Computed values

| Crystal | Space group | Method | Remark | Result |
|---|---|---|---|---|
| rhombohedral Al5As2Bi3 | R3m | DFT-HSE06 | - | cell volume V (hexagonal axes, 30 atoms) 844.7 Å³ |
| monoclinic Ti2SiGe | C2/m | PET-OMat-S (machine-learned potential) | - | unit cell volume 247.3 Å³; number of formula units Z 4; volume per atom 15.46 Å³ |
| hexagonal IrCuAl2 | P63mc | PET-OMat-S (machine-learned potential) | - | volume of the conventional unit cell 118.6 Å³; number of atoms in the cell 8; volume per atom 14.83 Å³ |
| tetragonal Zr3Ti5Co2Ag6 | I4mm | EAM (force field) | doubtful: it relaxed to a cell whose proportions differ from the given one's by over 8% | unit cell volume 564.3 Å³; number of formula units Z 2; volume per atom 17.63 Å³ |
| triclinic Gd2Co2B3C | P1 | DFT-PBEsol | - | unit-cell volume (8 atoms) 103.5 Å³ |
| cubic MnRuRhSb | F-43m | DFT-r2SCAN | - | unit cell volume (Z = 4) 242.7 Å³ |
| orthorhombic NaCuO2 | Pnnm | r²SCAN+U | - | volume of the conventional unit cell (8 atoms) 89.76 Å³ |
| tetragonal AlGaSb2 | P-4m2 | PBEsol+D3 | - | volume of the conventional unit cell (4 atoms) 113.7 Å³ |